r2SCAN predicts that MnFe6Co (R-3m) has a V_zz at the Mn nucleus of -0.61 ×10²¹ V/m², an asymmetry parameter η of the Mn EFG tensor of 0.00, a magnitude of the Mn quadrupole coupling constant of 4.89 MHz, a highest pure quadrupole resonance frequency of manganese of 1.47 MHz, a V_zz at the Co nucleus of -0.15 ×10²¹ V/m² and an asymmetry parameter η of the Co EFG tensor of 0.00. r2SCAN predicts that La4Pt2Bi (Cmcm) has a V_zz at the Bi nucleus of -16.5 ×10²¹ V/m², an asymmetry parameter η of the Bi EFG tensor of 0.64, a magnitude of the Bi quadrupole coupling constant of 169 MHz and a highest pure quadrupole resonance frequency of bismuth of 27.1 MHz. r2SCAN+rVV10 gives SrCeAsP (R3m) a V_zz at the Sr nucleus of -2.03 ×10²¹ V/m², an asymmetry parameter η of the Sr EFG tensor of 0.00, a magnitude of the Sr quadrupole coupling constant of 15.0 MHz, a highest pure quadrupole resonance frequency of strontium of 2.49 MHz, a V_zz at the As nucleus of 1.50 ×10²¹ V/m² and an asymmetry parameter η of the As EFG tensor of 0.00. r2SCAN gives Sc4Ru3Al (P4/mmm) a V_zz at the Sc nucleus of -1.15 ×10²¹ V/m², an asymmetry parameter η of the Sc EFG tensor of 0.28, a magnitude of the Sc quadrupole coupling constant of 6.11 MHz, a highest pure quadrupole resonance frequency of scandium of 1.30 MHz, a V_zz at the Al nucleus of -0.21 ×10²¹ V/m² and an asymmetry parameter η of the Al EFG tensor of 0.00. r2SCAN gives Ba2SrSn2 (P4/mbm) a V_zz at the Ba nucleus of 8.36 ×10²¹ V/m², an asymmetry parameter η of the Ba EFG tensor of 0.33, a magnitude of the Ba quadrupole coupling constant of 47.7 MHz, a highest pure quadrupole resonance frequency of barium of 24.3 MHz, a V_zz at the Sr nucleus of 7.07 ×10²¹ V/m² and an asymmetry parameter η of the Sr EFG tensor of 0.00. r2SCAN+U predicts that Sr2FeSbO6 (P21/c) has a V_zz at the Sr nucleus of -3.10 ×10²¹ V/m², an asymmetry parameter η of the Sr EFG tensor of 0.22, a magnitude of the Sr quadrupole coupling constant of 22.8 MHz, a highest pure quadrupole resonance frequency of strontium of 3.79 MHz, a V_zz at the Fe nucleus of 0.31 ×10²¹ V/m² and an asymmetry parameter η of the Fe EFG tensor of 0.17. r2SCAN gives Hf3Pt2AuZn3 (P-62m) a V_zz at the Zn nucleus of 3.08 ×10²¹ V/m² and an asymmetry parameter η of the Zn EFG tensor of 0.92. r2SCAN+rVV10 gives CsBa2YCl8 (P2/m) a V_zz at the Cs nucleus of -6.75 ×10²¹ V/m², an asymmetry parameter η of the Cs EFG tensor of 0.17, a magnitude of the Cs quadrupole coupling constant of 0.559 MHz, a highest pure quadrupole resonance frequency of cesium of 0.120 MHz, a V_zz at the Ba nucleus of -7.63 ×10²¹ V/m² and an asymmetry parameter η of the Ba EFG tensor of 0.60. r2SCAN gives Sc2SnGe (P21/m) a V_zz at the Sn nucleus of -15.5 ×10²¹ V/m², an asymmetry parameter η of the Sn EFG tensor of 0.29, a V_zz at the Ge nucleus of 7.71 ×10²¹ V/m², an asymmetry parameter η of the Ge EFG tensor of 0.81, a magnitude of the Ge quadrupole coupling constant of 36.5 MHz and a highest pure quadrupole resonance frequency of germanium of 5.75 MHz. r2SCAN gives K3(CO3)F (R-3c) a V_zz at the O nucleus of -12.5 ×10²¹ V/m², an asymmetry parameter η of the O EFG tensor of 0.95, a magnitude of the O quadrupole coupling constant of 7.76 MHz, a highest pure quadrupole resonance frequency of oxygen of 2.07 MHz, a V_zz at the F nucleus of 0.60 ×10²¹ V/m² and an asymmetry parameter η of the F EFG tensor of 0.00. r2SCAN predicts that HgGe(PO4)2 (C2/m) has a V_zz at the Ge nucleus of 2.20 ×10²¹ V/m², an asymmetry parameter η of the Ge EFG tensor of 0.88, a magnitude of the Ge quadrupole coupling constant of 10.4 MHz, a highest pure quadrupole resonance frequency of germanium of 1.63 MHz, a V_zz at the P nucleus of -0.82 ×10²¹ V/m² and an asymmetry parameter η of the P EFG tensor of 0.67. r2SCAN gives Na2CrHf2S6 (C2/m) a V_zz at the Na nucleus of -0.35 ×10²¹ V/m², an asymmetry parameter η of the Na EFG tensor of 0.10, a magnitude of the Na quadrupole coupling constant of 0.876 MHz, a highest pure quadrupole resonance frequency of sodium of 0.439 MHz, a V_zz at the Cr nucleus of 6.74 ×10²¹ V/m² and an asymmetry parameter η of the Cr EFG tensor of 0.30.